{"formula": "Ga3CuLa2", "sg": "P-6m2, #187", "xc": "r²SCAN", "plasma frequency [eV]": 3.27, "rms Fermi velocity [×10⁵ m/s]": 3.56, "resistivity times mean free path [×10⁻¹⁶ Ω m²]": 18.5, "lowest plasma frequency [eV]": 2.50, "highest plasma frequency [eV]": 3.59, "resistivity times mean free path along best axis [×10⁻¹⁶ Ω m²]": 16.0}
{"formula": "AgPd3Nb2", "sg": "P4mm, #99", "xc": "r²SCAN", "energy of formation [eV per atom]": -0.20}
{"formula": "RhNiMnTa", "sg": "I-4m2, #119", "case": "uniaxial strain ∥ [001]: +1.5%", "xc": "PBEsol+DMFT", "largest lasting moment of a d shell in the paramagnet [μB]": 2.474, "largest instantaneous moment of a d shell [μB]": 2.933}
{"formula": "InBF4", "sg": "Pnma", "xc": "r²SCAN", "net moment [μB per atom]": 0.00}
{"formula": "HfCa6O8", "sg": "Fm-3m, #225", "xc": "PBEsol", "lowest optical phonon at the zone centre (negative if imaginary) [cm⁻¹]": 117.6, "mean lattice thermal conductivity at 300 K [W/(m K)]": 6.905, "mean lattice thermal conductivity at 300 K with a single isotope of each element [W/(m K)]": 6.955}
{"formula": "Pt2ZrHf2", "sg": "P4/mbm, #127", "xc": "r²SCAN", "absorption of a small sphere in water (400 to 700 nm) [μm²/μm³]": 18, "absorption of a small sphere in water (700 to 1350 nm) [μm²/μm³]": 3.8}
{"formula": "Sr2Al6O11", "sg": "Pnnm", "xc": "r²SCAN", "energy above hull [meV/atom]": 0.0, "cohesive energy [eV/atom]": 6.30, "density [g/cm³]": 3.79}
{"formula": "Nb2HgBa3O9", "sg": "P-3m1, #164", "xc": "r²SCAN", "shear modulus [GPa]": 41, "Young's modulus [GPa]": 113}
{"formula": "CsI4", "sg": "P21/c, #14", "xc": "r2SCAN+rVV10 shifted to the HSE06 gap", "refractive index at long wavelengths": 2.43, "electronic permittivity": 5.91, "refractive index at 589 nm": 2.91, "birefringence at long wavelengths": 0.911, "birefringence at 589 nm": 1.503, "onset of direct absorption at 1 per μm [eV]": 2.53}
{"formula": "V2O6H3", "sg": "P-1, #2", "xc": "r2SCAN+U", "electron mass (at 12° from [1−10]) [m_e]": 23}
{"formula": "SnIn4O8(20-1) surface", "sg": "C2/m, #12", "xc": "r²SCAN", "surface ionization energy [eV]": 7.53}
{"formula": "ordered MgSe0.5Te0.5", "sg": "I-42d, #122", "case": "under biaxial strain of +2.4% in the (001) plane", "xc": "PBEsol", "remark": "without LO-TO splitting", "top optical phonon [cm⁻¹]": 288}
{"formula": "beta-Si3N4", "case": "antisite Si on the N sublattice neighboring Hf at the Si position", "xc": "HSE06", "transition level above valence band (+1/0) [eV]": 3.15, "transition level below conduction band (+1/0) [eV]": 2.63, "transition level above valence band (0/-1) [eV]": 3.38, "transition level below conduction band (0/-1) [eV]": 2.39, "transition level above valence band (-1/-2) [eV]": 4.65, "transition level below conduction band (-1/-2) [eV]": 1.12}
{"formula": "MnNiAg2O4", "sg": "P2/m, #10", "xc": "r2SCAN+U", "bulk modulus [GPa]": 153}
{"formula": "Ac2GeCl2", "sg": "P-3m1, #164", "case": "absolute temperature 600 K", "xc": "r2SCAN+rVV10", "lattice thermal conductivity within one 100 nm grain (a) [W/(m K)]": 1.1, "lattice thermal conductivity within one 100 nm grain (b) [W/(m K)]": 1.1, "lattice thermal conductivity within one 100 nm grain (c) [W/(m K)]": 0.72}
{"formula": "GaAlSeS", "sg": "P3m1", "xc": "r2SCAN+rVV10", "electron mass (in the ab plane) [m_e]": 0.56, "electron mass (along c) [m_e]": 0.57}